{"compound": "AcMgSi", "space_group": "I4/mmm, no. 139", "method": "r²SCAN", "volume of the conventional unit cell [Å³]": 323.3, "number of atoms in the cell": 12}
{"compound": "AgMnSbO4F2", "space_group": "P21/c, no. 14", "method": "r2SCAN+U+rVV10", "unit cell volume [Å³]": 434.2, "number of formula units Z": 4}
{"compound": "MgScS2", "space_group": "R-3m, no. 166", "method": "AM05", "volume of the conventional unit cell (hexagonal axes) [Å³]": 207.4, "number of atoms in the cell": 12}
{"compound": "Fe2IrRh6", "space_group": "C2/m, no. 12", "method": "r²SCAN", "unit cell volume [Å³]": 243.7, "number of atoms in the cell": 18}